DFT results

Task: estimate the r²SCAN+rVV10 with HSE06 band edges result for P63/mmc AuSn(10-10) on I-42d AgAlSe2(110) (remark: this method failed a lab check: a barrier's change between two metals on one substrate).
Answer: electron barrier 0.886 eV and hole barrier 1.43 eV

Task: estimate the r²SCAN with HSE06 band edges result for ZrSi2 on InAlAs2(001) (remark: this method failed a lab check: a barrier's change between two contacts on one III–V crystal; this method failed a lab check: a barrier's change between two nitrides or other such compounds on Si or Ge).
Answer: electron barrier 0.43 eV and hole barrier 0.93 eV